DFT results

tetragonal Rb2TiV2O8 (space group P4bm, no. 100) by r²SCAN → cell volume (Z = 2) 448.5 Å³
CdZn15Be16Se32 (space group I-4) by B3LYP → cell volume (128 atoms) 2657 Å³, volume per atom 20.76 Å³
InFe3O6 (space group R3) by GGA-PBEsol → cell volume (hexagonal axes, 30 atoms) 315.9 Å³
tetragonal HfCoNiSi2 (space group I-4m2, no. 119) by GGA-PBEsol → cell volume (10 atoms) 131.8 Å³, volume per atom 13.18 Å³
tetragonal K3U4O13 (space group I4/mmm, no. 139) by r²SCAN → cell volume 604.8 Å³, number of atoms in the cell 40
CsCa4P2As (space group P4/mmm) by MACE-MPA-0 (machine-learned potential) → cell volume 273.0 Å³, number of atoms in the cell 8
tetragonal Ni3FeAl4 (space group P4/mmm, no. 123) by MS-B86bl → cell volume (Z = 1) 94.56 Å³
trigonal Tl2SeO3 (space group P-3m1, no. 164) by r2SCAN+rVV10 → cell volume (12 atoms) 243.1 Å³
cubic BAs (space group F-43m) by r²SCAN → cell volume 109.5 Å³, number of formula units Z 4, volume per atom 13.69 Å³
orthorhombic Ru6Al5Sn (space group Cmmm, no. 65) by PET-OMat-S (machine-learned potential) → cell volume (Z = 2) 338.8 Å³
trigonal ordered Hf0.5Ti0.5O2 (space group P-3m1, no. 164) by GGA-PBEsol → cell volume 322.0 Å³, number of atoms in the cell 12
hexagonal Na2CO3 (space group P6_3/mmc, no. 194) by r²SCAN → cell volume 143.7 Å³, number of atoms in the cell 12
cubic Cs2NaInCl6 (space group Fm-3m, no. 225) by CHGNet 0.3.0+D3(BJ) (machine-learned potential) → cell volume (Z = 4) 1184 Å³, volume per atom 29.60 Å³
rhombohedral Li2ZrMoO6 (space group R3, no. 146) by GGA-PBE → cell volume (hexagonal axes, 30 atoms) 331.3 Å³
Ba2CuTcO5 (space group Pmmm) by r²SCAN → cell volume (Z = 1) 127.1 Å³, volume per atom 14.12 Å³
orthorhombic Ba3AlP3 (space group Pnma, no. 62) by r2SCAN+rVV10 → cell volume 833.3 Å³, number of formula units Z 4, volume per atom 29.76 Å³